{"compound": "LiVOsGe", "space_group": "F-43m", "method": "HSE06 hybrid DFT", "theoretical bandgap energy [eV]": 0.84}
{"compound": "Li2RhNpO6", "space_group": "P21/c", "method": "r2SCAN meta-GGA", "V/N [Å³ per atom]": 10.8}
{"compound": "C12H18Cl3NO2Si2Ti", "space_group": "P-1", "method": "r2SCAN+rVV10", "3p-projected electron count per Si site in the occupied bands": 1.6, "occupied Si 3p band center relative to the valence band maximum [eV]": -3.94, "2p-projected electron count per C site in the occupied bands": 3.1, "occupied C 2p band center relative to the valence band maximum [eV]": -4.02, "2p-projected electron count per O site in the occupied bands": 4.1, "occupied O 2p band center relative to the valence band maximum [eV]": -5.06}
{"compound": "Al11O15N", "space_group": "P1", "system": "N antisite on the Al site (N_Al), site 1a at 0.52 0.24 0.86", "method": "r2SCAN with HSE06 band edges", "remark": "further charges may be stable", "charge-state transition level (-/2-) referenced to the VBM [eV]": 3.43, "charge-state transition level (-/2-) under the CBM [eV]": 2.52, "charge-state transition level (2-/3-) referenced to the VBM [eV]": 4.49, "charge-state transition level (2-/3-) under the CBM [eV]": 1.46, "charge-state transition level (3-/4-) referenced to the VBM [eV]": 5.52, "charge-state transition level (3-/4-) under the CBM [eV]": 0.43}
{"compound": "MgNiPt2", "space_group": "P4/mmm", "method": "r2SCAN meta-GGA", "electronic DOS at the Fermi energy [per eV per atom]": 0.51}
{"compound": "spinel cadmium chromium sulfide", "space_group": "Fd-3m", "method": "r2SCAN meta-GGA", "T_C [K]": 129, "mean-field estimate of the ordering temperature [K]": 242, "Curie-Weiss temperature θ_CW [K]": 242, "spin-wave bandwidth [meV]": 65, "magnon stiffness [meV Å²]": 45, "exchange stiffness [pJ/m]": 0.80, "experimental value": "Curie temperature = 85 K (spinel), Curie-Weiss temperature = 156 K (spinel)"}
{"compound": "KNaTl2I4", "space_group": "P2/m", "system": "+3% uniaxial strain along [100]", "method": "SevenNet-l3i5 (machine-learned potential)", "V/N [Å³ per atom]": 43.1}
{"compound": "Sc5HfAl4", "space_group": "P4/mmm", "method": "r2SCAN meta-GGA", "interband imaginary permittivity ε″ at 0.5 eV": 40, "interband imaginary permittivity ε″ at 0.75 eV": 30, "interband imaginary permittivity ε″ at 1 eV": 23, "interband imaginary permittivity ε″ at 1.25 eV": 27, "interband imaginary permittivity ε″ at 1.5 eV": 29, "interband imaginary permittivity ε″ at 2 eV": 23}
{"compound": "La5Rh4", "space_group": "Pnma", "method": "r2SCAN meta-GGA", "theoretical bandgap energy [eV]": 0.00, "experimental value": "La5Rh4 (phase not stated): band gap = 0 eV (a metal, no gap)"}
{"compound": "silver(I) dichromate (Ag2Cr2O7)", "space_group": "C2/m", "method": "PBEsol+DMFT", "largest persistent d-electron local moment in the paramagnet [Bohr magnetons]": 0.000, "maximum short-time (τ = 0) d-shell moment [Bohr magnetons]": 1.703}
{"compound": "ordered Hf0.5Zr0.5O2", "space_group": "Pc", "system": "W dopant on a Hf site next to an interstitial H atom (W_Hf–H_i), an ordered alloy", "method": "PBE0", "binding energy of the complex (positive means attraction) for W_Hf[2+] + H_i[+] → (W_Hf-H_i)[3+] [eV]": -0.23, "binding energy of the complex (positive means attraction) for W_Hf[+] + H_i[+] → (W_Hf-H_i)[2+] [eV]": -0.08, "binding energy of the complex (positive means attraction) for W_Hf[0] + H_i[+] → (W_Hf-H_i)[+] [eV]": 0.15, "binding energy of the complex (positive means attraction) for W_Hf[+] + H_i[-] → (W_Hf-H_i)[0] [eV]": 0.93, "binding energy of the complex (positive means attraction) for W_Hf[0] + H_i[-] → (W_Hf-H_i)[-] [eV]": 0.23, "binding energy of the complex (positive means attraction) for W_Hf[-] + H_i[-] → (W_Hf-H_i)[2-] [eV]": 0.35}
{"compound": "BaBS3", "space_group": "P1", "method": "r2SCAN with spin–orbit coupling", "valence-band spin-splitting energy [meV]": 0.00, "conduction-band spin splitting [meV]": 0.00}
{"compound": "C20H22N2O10", "space_group": "P-1", "method": "r2SCAN+rVV10", "bandgap pressure coefficient α_P [meV/GPa]": -65.5, "theoretical V(dE_g/dV) [eV]": 0.92, "theoretical a_V (lowest direct gap) [eV]": 0.36, "bulk modulus −V(∂P/∂V) [GPa]": 14.1}
{"compound": "NbOF3", "space_group": "Cmcm", "system": "Ti on Nb's site", "method": "r2SCAN+rVV10 with HSE06 band edges", "remark": "further charges may be stable", "charge-state transition level (0/-) referenced to the VBM [eV]": 1.55, "charge-state transition level (0/-) under the CBM [eV]": 2.50}
{"compound": "samarium orthoantimonate (SmSbO4)", "space_group": "P21/c", "method": "HSE06 hybrid DFT", "remark": "4f levels left out", "theoretical E_g (direct) [eV]": 4.28}
{"compound": "CuNbO3", "space_group": "P21/c", "method": "r2SCAN with HSE06 band edges", "n-type doping limit below the CBM [eV]": 1.12}